First-principles data

MACE-MPA-0 (machine-learned potential) gives RuCo$_3$ (space group Pm$\bar{3}$m) a unit-cell volume of 46.93 Å³ and a number of formula units Z of 1.

DFT (PBEsol) gives Pt$_3$Li$_3$ZnSn (space group Pmm2) a unit cell volume (8 atoms) of 120.2 Å³ and a volume per atom of 15.02 Å³.

r2SCAN meta-GGA predicts that SrCa$_4$Ni$_{18}$ (space group R3m) has a cell volume (hexagonal axes) of 1028 Å³ and a number of formula units Z of 3.

r2SCAN meta-GGA gives CsPb (space group P4$_2$/nmc) a cell volume V (Z = 8) of 821.3 Å³.

r²SCAN+rVV10 predicts that Pb$_2$As$_2$Po$_5$ (space group P$\bar{3}$m1) has a volume of the conventional unit cell (Z = 1) of 292.3 Å³.

Stillinger-Weber (force field) predicts that Hg$_4$ZnSe$_5$ (space group R3m) has a cell volume (hexagonal axes) of 807.7 Å³ and a number of formula units Z of 3.

MACE-MPA-0 (machine-learned potential) predicts that antiperovskite Cr$_3$GaN has a cell volume of 55.89 Å³ and a number of atoms in the cell of 5.

HSE06 hybrid DFT gives PtS (space group P4$_2$/mmc) a unit cell volume (Z = 2) of 74.48 Å³.

r²SCAN+U+rVV10 predicts that ScTi$_8$Cl$_{18}$ (space group P2/m) has a volume of the conventional unit cell (Z = 2) of 1238 Å³.

revTPSS gives TiAsTe (space group Immm) a cell volume of 236.9 Å³ and a number of atoms in the cell of 12.

r²SCAN+rVV10 predicts that CsYMgTeSe$_2$ (space group Cmcm) has a unit cell volume of 821.3 Å³ and a number of atoms in the cell of 24.

r²SCAN+U predicts that columbite-type MgV2O6 (space group Pbcn) has a unit cell volume (Z = 4) of 362.2 Å³ and a volume per atom of 10.06 Å³.